First-principles data

Compound	Space group	System	Theory	Remark	Result
alpha-Mn-type Mo$_5$Re$_{24}$	-	-	r2SCAN	-	smallest rhenium–rhenium separation d$_{min}$ 2.46 angstrom; shortest Mo–Re bond length 2.70 angstrom; smallest molybdenum–molybdenum separation d$_{min}$ 2.99 angstrom
ZrSSe/PtTeS van der Waals heterostructure	-	-	r2SCAN+rVV10	-	E$_b$ 14.7 meV/Å²; interlayer distance d 3.31 angstrom; interlayer dipole step -0.0811 eV
Ni$_2$SbSn	P-6m2	-	r2SCAN	-	interband ε$_2$ at 0.5 eV 47; interband ε$_2$ at 0.75 eV 26; interband ε$_2$ at 1 eV 20; interband ε$_2$ at 1.25 eV 17; interband ε$_2$ at 1.5 eV 16; interband ε$_2$ at 2 eV 15
BeCl$_3$Cs	C2/m	I substitutional on Cl (3-fold site), site fraction 1/18	PET-OMat-S (machine-learned potential)	-	substitution energy 1.44 eV
BiSb$_2$Sc$_4$	I-42d	-	r2SCAN	-	total magnetic moment per atom 0.42 μB/atom
SSbScSe$_2$	I4/m	-	r2SCAN+rVV10	-	ΔE$_f$ -1.15 eV atom⁻¹
BaMg$_2$P$_2$	I4/mmm	-	r2SCAN	-	lowest zone-center optical phonon frequency (negative if imaginary) 57.22 cm^-1; direction-averaged lattice contribution to the thermal conductivity at 300 K 4.213 W m-1 K-1; κ$_L$ (⊥ c, 300 K) 5.310 W m-1 K-1; Tr(κ$_L$)/3 at 300 K with zero isotopic mass variance 4.322 W m-1 K-1
As$_4$Ga$_4$InSb	Cm	-	HSE06	-	ΔE$_f$ -0.38 eV atom⁻¹
HfN$_4$Sc$_5$(100)	C2/m	6.7 Å thick	r2SCAN	-	N(E) within ~0.2 eV of E$_F$ 0.632 states/eV per atom
HLaPo	P-6m2	Ti substitutional on La	r2SCAN with HSE06 band edges	-	(+1/0) level relative to the valence band maximum 1.42 eV; (+1/0) level's depth below the conduction band minimum 0.82 eV; (0/−1) level relative to the valence band maximum 1.75 eV; (0/−1) level's depth below the conduction band minimum 0.48 eV
grossite Al$_4$CaO$_7$	-	at T = 600 K	r2SCAN	-	frequency at 50% cumulative lattice thermal conductivity for 100 nm grains 101 cm^-1; frequency at 90% cumulative lattice thermal conductivity for 100 nm grains 500 cm^-1
AlPt$_4$Sc$_3$	P4/mmm	-	r2SCAN	-	ΔE$_f$ -1.23 eV atom⁻¹
4H-CSi	P6$_3$mc	P substitutional on Si neighboring a Cl substitutional on C	HSE06	-	total spin moment for q = +3 1 Bohr magnetons; total spin moment for q = +2 0 Bohr magnetons; total spin moment for q = +1 1 Bohr magnetons; total spin moment for q = 0 0 Bohr magnetons; total spin moment for q = -1 1 Bohr magnetons
Ca$_2$GaNRu	P4/mmm	-	r2SCAN+SOC	-	volume 18.7 Å³/atom
Ce$_2$NpRb$_2$S$_6$	C2/m	-	r2SCAN+rVV10	-	ΔE$_f$ -2.04 eV atom⁻¹
CsF$_8$H$_2$Pa	P-3	-	r2SCAN + spin-orbit coupling	-	VB spin splitting 0.00 meV; linear-in-k valence-band spin-splitting parameter 0.00 eV Å; conduction-band spin splitting 0.00 meV; spin-splitting parameter α of the conduction band 0.00 eV Å
MnS$_{14}$Si$_2$Y$_6$	P3	-	r2SCAN	without LO-TO splitting	maximum zone-center phonon frequency (no LO-TO splitting) 565 cm^-1
CuIn$_2$Pd$_9$	P4/mmm	-	r2SCAN	-	shortest Pd–Cu bond length 2.69 angstrom; smallest palladium–palladium separation d$_{min}$ 2.69 angstrom; shortest Pd–In bond length 2.80 angstrom
Ti3Cu3O	Fd-3m	dilute Co solute	r2SCAN	it replaces Cu	solution enthalpy at the solid solubility limit 0.41 eV; solute relaxation volume -2.3 Å³ per solute atom; solute magnetic moment -1.0 Bohr magnetons
Fr$_2$I$_6$KY	Fm-3m	-	r2SCAN+rVV10	-	electric field gradient V$_{zz}$ at Fr 0.00 ×10²¹ V/m²; electric field gradient V$_{zz}$ at K 0.00 ×10²¹ V/m²; electric field gradient V$_{zz}$ at Y 0.00 ×10²¹ V/m²; electric field gradient V$_{zz}$ at I 11.1 ×10²¹ V/m²; EFG asymmetry (I) 0.00; magnitude of the I quadrupole coupling constant 184 MHz
YPdAg2	I4/mmm	-	r2SCAN	-	ρλ along the worst axis 21.5 ×10⁻¹⁶ Ω m²
KTl2RuBr8	P2/m	-	r2SCAN+rVV10	-	interband ε$_2$ at 0.5 eV 5.5; interband ε$_2$ at 0.75 eV 7.5; interband ε$_2$ at 1 eV 5.3; interband ε$_2$ at 1.25 eV 3.4; interband ε$_2$ at 1.5 eV 2.8; interband ε$_2$ at 2 eV 2.2
F$_{11}$Li$_6$OV$_2$	P1	-	r2SCAN+U	-	occupation n_3d per V atom 2.9; occupied V 3d band centre relative to the VBM -3.15 eV; occupation n_2p per O atom 4.8; occupied O 2p band centre relative to the VBM -3.95 eV; occupation n_2p per F atom 5.7; occupied F 2p band centre relative to the VBM -4.50 eV
PtSe$_2$(001)	Pbca	Se-terminated, with Pt beneath, from the bulk band edges	HSE06	-	surface ionization energy 5.48 eV